HSE06 run on amorphous CaMgSiO (atomic ratio Ca:Mg:Si:O = 10:10:20:60), substitutional iron impurity at the magnesium site (remark: this method failed its lab check; a learned potential made the glass; HSE06 spreads holes too much in silica; the carrier often lies away from the defect) finished: σ of ε(+2/+1) − E_VBM over sites = 0.08 eV
HSE06 run on amorphous LaAlO3, interstitial N (remark: this method failed its lab check; a learned potential made the glass) finished: σ of ε(0/-3) − E_VBM over sites = 0.21 eV
HSE06 run on amorphous GeO (atomic ratio Ge:O = 33.3:66.7), substitutional indium impurity at the germanium site (remark: this method failed its lab check; a learned potential made the glass) finished: σ of ε(0/-1) − E_VBM over sites = 0.12 eV
HSE06 run on amorphous Na2Si2O5, Ce on Si's site (remark: this method failed its lab check; a learned potential made the glass; HSE06 spreads holes too much in silica; the carrier often lies away from the defect) finished: σ of ε(+1/0) − E_VBM over sites = 0.42 eV